Simulation summary

* Ca₂Zn₂PS₂Cl [Imm2, no. 44]: r2SCAN cell volume V 345.7 Å³, number of formula units Z 2
* La₂Ni₄ZnGe₃ (lanthanum nickel zinc germanide) [P-4m2, no. 115]: PBEsol cell volume V (10 atoms) 165.9 Å³
* CaCu(CO3)2 [P-1]: r2SCAN cell volume V (10 atoms) 108.2 Å³, volume per atom 10.82 Å³
* Al₅NAs₂P₂ [R3m, no. 160]: N12 cell volume V (hexagonal axes, Z = 3) 558.0 Å³, volume per atom 18.60 Å³